First-principles data

compound	symmetry	method	result
CuGaSeTe	I212121	r²SCAN	conventional cell volume (Z = 4) 392.5 Å³
Ag17Bi	C2/m	r²SCAN	conventional cell volume (72 atoms) 1313 Å³; volume per atom 18.24 Å³